Simulation summary

Task: estimate the DFT-PBEsol result for In4Sb3N in P-43m.
Answer: cell volume V (8 atoms) 230.1 Å³

Task: estimate the DFT-PBEsol result for Mo5V in Cmmm.
Answer: cell volume V 179.0 Å³ and number of atoms in the cell 12

Task: estimate the DFT-r2SCAN result for Ba2NiGe2O7 in P-421m.
Answer: cell volume V (Z = 2) 391.1 Å³ and volume per atom 16.29 Å³

Q: What does DFT-PBEsol give for Zn5S4Te in P3m1?
A: The cell volume V is 416.8 Å³ and the number of atoms in the cell is 20.

Task: estimate the DFT-r2SCAN result for Hf2PbO5 in Pmmn.
Answer: cell volume V 201.9 Å³, number of formula units Z 2 and volume per atom 12.62 Å³

Q: What does DFT-PBE give for ZrLi2P2 in P-3m1?
A: The cell volume V is 85.10 Å³ and the number of atoms in the cell is 5.

Q: What does DFT-HSE06 give for AuPt2La in C2/m?
A: The cell volume V is 155.3 Å³ and the number of atoms in the cell is 8.

Task: estimate the r2SCAN+rVV10 result for IrTaHf2O8 in Cmm2.
Answer: cell volume V (24 atoms) 285.3 Å³

Q: What does DFT-PBEsol give for CdCu2SiS4 in I-42m?
A: The cell volume V (16 atoms) is 298.3 Å³.

Task: estimate the r2SCAN+rVV10 result for Tl2NpSnS4 in P2/m.
Answer: cell volume V 212.6 Å³ and number of atoms in the cell 8

Q: What does DFT-r2SCAN give for MnBr2 (manganese dibromide) in P-3m1?
A: The cell volume V is 84.54 Å³, the number of formula units Z is 1 and the volume per atom is 28.18 Å³.

Q: What does DFT-HSE06 give for CsGeBiI6 in P312?
A: The cell volume V (9 atoms) is 467.2 Å³ and the volume per atom is 51.91 Å³.

Task: estimate the DFT-PBEsol result for Cd3Pd in Pm-3m.
Answer: cell volume V 72.04 Å³, number of atoms in the cell 4 and volume per atom 18.01 Å³

Task: estimate the DFT-r2SCAN result for NiNaH3 in Pm-3m.
Answer: cell volume V 39.05 Å³ and number of formula units Z 1

Task: estimate the DFT-r2SCAN result for CdNi2Pt3 in P4/mmm (remark: doubtful).
Answer: cell volume V 86.25 Å³ and number of atoms in the cell 6

Q: What does DFT-r2SCAN give for Zn2Sr2SiN4 in P2_1/c?
A: The cell volume V (Z = 4) is 502.9 Å³.

Q: What does SevenNet-l3i5 (machine-learned potential) give for Ti4S5O in C2?
A: The cell volume V (20 atoms) is 331.4 Å³.

Q: What does AM05 give for chalcopyrite zinc tin diphosphide?
A: The cell volume V is 357.8 Å³ and the number of formula units Z is 4.

Q: What does DFT-PBEsol give for Sn2Mg3S2 in R-3m?
A: The cell volume V (hexagonal axes, 21 atoms) is 464.9 Å³.

Task: estimate the DFT-r2SCAN result for Rh3Ti in P6_3/mmc.
Answer: cell volume V 111.9 Å³ and number of formula units Z 2

Q: What does r2SCAN+rVV10 give for ZrSeS in P-3m1?
A: The cell volume V (6 atoms) is 145.3 Å³.

Task: estimate the DFT-PBEsol result for Nb3TaN4 in P-6m2.
Answer: cell volume V 85.11 Å³, number of atoms in the cell 8 and volume per atom 10.64 Å³

Q: What does DFT-r2SCAN give for AgCuRhMg3Y3 in P-6?
A: The cell volume V is 196.8 Å³ and the number of formula units Z is 1.

Task: estimate the DFT-PBE result for cubic BaF2 in Fm-3m.
Answer: cell volume V 248.0 Å³ and number of formula units Z 4